Computed values

Calculations on VCoSi (space group F-43m) with GGA-PBEsol yield a volume of the unit cell (Z = 4) of 154.1 Å³ and a volume per atom of 12.84 Å³. Calculations on BaPb₃ (space group Pm-3m) with GGA-PBE yield a volume of the unit cell (4 atoms) of 136.2 Å³.